formula; space group; method; remark; result
monoclinic Bi₄Pt; C2/c; r2SCAN+rVV10; -; "unit-cell volume 611.6 Å³; number of formula units Z 4"
AlIn3AsSb3; Pmm2; HISS+SOC; -; "volume of the conventional unit cell (8 atoms) 248.7 Å³; volume per atom 31.09 Å³"
orthorhombic AlIrSc; Pnma; DFT (r2SCAN); -; "conventional cell volume (Z = 4) 204.6 Å³; volume per atom 17.05 Å³"
triclinic GaO₆SnTa; P1̄; r2SCAN+rVV10; -; unit-cell volume (Z = 4) 396.4 Å³
tetragonal GeHgSTe; P4/mmm; DFT-PBEsol; -; volume of the conventional unit cell (Z = 1) 94.58 Å³
orthorhombic ordered HgSe₀.₇₅Te₀.₂₅; Amm2; SevenNet-l3i5+D3(BJ) (machine-learned potential); -; "unit cell volume (16 atoms) 496.9 Å³; volume per atom 31.06 Å³"
trigonal CN₃Nb₂ScTi; P3m1; DFT (r2SCAN); -; "unit cell volume 84.56 Å³; number of atoms in the cell 8"
CdHg2Zn2Se5; R3m; PET-OMat-S (machine-learned potential); -; "unit cell volume (hexagonal axes) 830.5 Å³; number of formula units Z 3; volume per atom 27.68 Å³"
BaZnCuSi; R3m; vdW-DF; -; "volume of the conventional unit cell (hexagonal axes, 12 atoms) 287.6 Å³; volume per atom 23.97 Å³"
monoclinic Ba₅O₆Sr; C2/m; DFT (r2SCAN); -; "unit-cell volume 494.2 Å³; number of atoms in the cell 24; volume per atom 20.59 Å³"
tetragonal Cr₂Ga₅Ti; I4/mmm; DFT-PBEsol; not the ground state; "unit cell volume (16 atoms) 225.8 Å³; volume per atom 14.11 Å³"
orthorhombic Au₄Ge₂La; Cmmm; DFT (r2SCAN); -; "unit cell volume 281.1 Å³; number of formula units Z 2; volume per atom 20.08 Å³"